First-principles data

Task: estimate the r2SCAN meta-GGA result for Y3Al4Ge2 [C2/m, no. 12].
Answer: lightness (L*) 79, a* value 1, CIE b* 5 and C* 6

Task: estimate the r2SCAN meta-GGA result for ZrNi2Si2 [P4/nmm].
Answer: lightness (L*) 75, a* value 0.00, CIE b* 2 and C* 2